InGaS3 (indium gallium sulfide) in Cmc21; rev-vdW-DF2; cell volume 452.0 Å³; number of formula units Z 4
Co10Ge3O16 in R-3m; r2SCAN+U; cell volume (hexagonal axes, 87 atoms) 891.8 Å³; volume per atom 10.25 Å³
NaLiTe in P42/mmc; optB86b-vdW; cell volume 167.7 Å³; number of atoms in the cell 6
VNbCN in R3m; LDA; cell volume (hexagonal axes, 12 atoms) 115.4 Å³
intermetallic WMo2Co2 in I4mm; GGA-PBEsol; cell volume (Z = 2) 133.2 Å³; volume per atom 13.32 Å³
Cu2ZnGeTe4 in I-4; HSEsol; cell volume (16 atoms) 424.2 Å³
tetracobalt nitride in Cmcm; GGA-PBE; cell volume 199.4 Å³; number of formula units Z 4
InGa4As5 (indium gallium arsenide) in R3m; PET-OMat-S (machine-learned potential); cell volume (hexagonal axes, 30 atoms) 749.8 Å³
mullite-type BiMn2O5; r2SCAN+U, at 300 K with vibrations; cell volume 378.2 Å³; number of formula units Z 4
ZrCoNiCu in Pmmm; HSE; cell volume (4 atoms) 51.99 Å³; volume per atom 13.00 Å³
CoRuSi4 in Pmmn; GGA-PBE; cell volume (Z = 2) 167.0 Å³
intermetallic Pd2Ni5 in C2/m; PET-OMat-S (machine-learned potential); cell volume 170.5 Å³; number of formula units Z 2